First-principles data

When Pt5Rh3 [R-3m] is calculated with r2SCAN, the cell volume V (hexagonal axes) is 354.3 Å³ and the number of atoms in the cell is 24. We ran r2SCAN on NiPdO3 [Cmmm] and found that its cell volume V (20 atoms) is 202.6 Å³. When BaPtSn2Bi [I4mm] is calculated with r2SCAN, the cell volume V (Z = 2) is 285.9 Å³. When orthorhombic tridymite (SiO2) [C2221] is calculated with PET-MAD-S 1.6 (machine-learned potential), the cell volume V (24 atoms) is 355.9 Å³ and the volume per atom is 14.83 Å³. We ran r2SCAN on LaAl3 [P6_3/mmc] and found that its cell volume V (24 atoms) is 506.4 Å³. When BaFe2SbO6 [P2_1/m] is calculated with r2SCAN, the cell volume V (Z = 2) is 303.8 Å³. When SbNH3Cl5 [P1] is calculated with r2SCAN+D4, the cell volume V is 219.0 Å³ and the number of atoms in the cell is 10. When Zr2InN [P6_3/mmc] is calculated with PBEsol, the cell volume V is 136.4 Å³, the number of formula units Z is 2 and the volume per atom is 17.06 Å³. We ran r2SCAN on La3Zn2Ga2 [C2/m] and found that its cell volume V (14 atoms) is 352.7 Å³. When C10H16MoN6 [P-1] is calculated with r2SCAN+rVV10, the cell volume V is 556.4 Å³ and the number of formula units Z is 2. We ran PET-OMat-S (machine-learned potential) on AgAl3As2Te2 [P-4m2] and found that its cell volume V is 218.2 Å³ and its number of formula units Z is 1. We ran r2SCAN on Cs4ZrTiAs4 [I-4] and found that its cell volume V is 724.2 Å³ and its number of atoms in the cell is 20. We ran r2SCAN+U on YAg3Ni4O12 [Im-3] and found that its cell volume V is 400.8 Å³, its number of formula units Z is 2 and its volume per atom is 10.02 Å³. When LaSi3Ge2 [Imm2] is calculated with PBEsol, the cell volume V (Z = 2) is 227.7 Å³ and the volume per atom is 18.97 Å³. When LiSeAsS [Pm] is calculated with r2SCAN, the cell volume V is 83.44 Å³ and the number of formula units Z is 1. When Pb2SbPO6 [Fm-3m] is calculated with PBE, the cell volume V (Z = 4) is 519.4 Å³. When Au3Pd2In [P-6m2] is calculated with r2SCAN, the cell volume V (6 atoms) is 103.6 Å³. We ran RPBE on Sc [Im-3m] and found that its cell volume V is 51.31 Å³ and its number of atoms in the cell is 2. We ran r2SCAN+rVV10 on CsVF6 [R-3] and found that its cell volume V (hexagonal axes) is 385.7 Å³, its number of atoms in the cell is 24 and its volume per atom is 16.07 Å³. When GeTiCSn [Pmm2] is calculated with PET-OMAD-S (machine-learned potential), the cell volume V (4 atoms) is 76.13 Å³ and the volume per atom is 19.03 Å³. When GaSn2Sb [I-42d] is calculated with r2SCAN+rVV10, the cell volume V (16 atoms) is 509.6 Å³ and the volume per atom is 31.85 Å³. When LuCoSn [Pnma] is calculated with r2SCAN, the cell volume V (Z = 4) is 238.1 Å³. When CuInO2 [Pna21] is calculated with SevenNet-l3i5 (machine-learned potential), the cell volume V (16 atoms) is 291.8 Å³. We ran r2SCAN on NiAsP [Cc] and found that its cell volume V (12 atoms) is 194.3 Å³.